First-principles data

1. Cd4SiGeO8 (F-43m): r²SCAN cell volume (56 atoms) 678.7 Å³
2. Ta2BAs (P63/mmc, #194): r²SCAN cell volume 117.6 Å³, number of formula units Z 2
3. BaSr3Ge2Se8 (Pm, #6): r²SCAN cell volume 412.9 Å³, number of formula units Z 1, volume per atom 29.50 Å³
4. Y2Mo4O15 (P21/c, #14): revPBE+D3 (remark: D3 may have made this false) cell volume (Z = 2) 668.2 Å³, volume per atom 15.91 Å³
5. Ta6C3N (R3, #146): PBEsol cell volume (hexagonal axes, 30 atoms) 375.0 Å³
6. KHg4As3 (P4/mmm, #123): r²SCAN cell volume (Z = 1) 207.7 Å³
7. kyawthuite (SbBiO4): SevenNet-l3i5 (machine-learned potential) cell volume 333.9 Å³, number of formula units Z 4, volume per atom 13.91 Å³
8. LaRh6Si4 (P-6m2, #187): r²SCAN cell volume (Z = 1) 162.4 Å³
9. LaAgSb2 (P4/nmm, #129): SevenNet-l3i5 (machine-learned potential) cell volume 215.5 Å³, number of formula units Z 2
10. PdTe5 (P4/mmm, #123): PBEsol cell volume 166.9 Å³, number of atoms in the cell 6
11. β-quartz SiO2: PBE+D3(BJ) cell volume 124.6 Å³, number of atoms in the cell 9, volume per atom 13.84 Å³
12. spinel TiS2: PBE cell volume (Z = 16) 946.0 Å³
13. WSnS4 (Cmmm, #65): MACE-MPA-0 (machine-learned potential) (remark: doubtful: it relaxed to a cell whose proportions differ from the given one's by over 8%) cell volume 263.4 Å³, number of formula units Z 2
14. MgSnN2 (Pna21, #33): r²SCAN cell volume 222.8 Å³, number of atoms in the cell 16
15. MgHf4Rh5 (P4/mmm, #123): r²SCAN cell volume 168.4 Å³, number of formula units Z 1, volume per atom 16.84 Å³
16. Zr2TiNi4Si4 (Imm2, #44): r²SCAN cell volume (Z = 2) 301.0 Å³
17. Cs3YRu4Si2P2 (P4/mmm, #123): r2SCAN+rVV10 cell volume 365.8 Å³, number of atoms in the cell 12, volume per atom 30.48 Å³
18. HgTlBiSnBr4 (Cm): r²SCAN cell volume 594.6 Å³, number of formula units Z 2, volume per atom 37.16 Å³
19. dhcp Co (P63/mmc): PBEsol cell volume (4 atoms) 41.44 Å³, volume per atom 10.36 Å³
20. Rn (P63/mmc, #194): r2SCAN+D3(BJ) cell volume (2 atoms) 132.4 Å³, volume per atom 66.18 Å³
21. RbLuMgSe3 (Cmcm, #63): r2SCAN+rVV10 cell volume (Z = 4) 682.3 Å³
22. spinel MgGa2O4 (Fd-3m, #227): PBEsol cell volume (56 atoms) 584.9 Å³, volume per atom 10.44 Å³
23. CdZnSeTe (R3m, #160): Stillinger-Weber (force field) cell volume (hexagonal axes) 336.8 Å³, number of formula units Z 3
24. LuPtBi (P42/mmc, #131): PBEsol cell volume (6 atoms) 148.0 Å³